First-principles data

Crystal & Symmetry & System & Method & Mean tensile surface stress (τ11 + τ22)/2 [N/m] \\
\hline
Sb4As2Se3 & C2/m, no. 12 & (10-1) facet, top layer half a plane of Se, then Se and Sb & r2SCAN+rVV10 & 0.5 \\
SrCu4Sn2 & I4/mcm, no. 140 & (101) facet, top layer Cu, then Sn & r2SCAN meta-GGA & 1.3 \\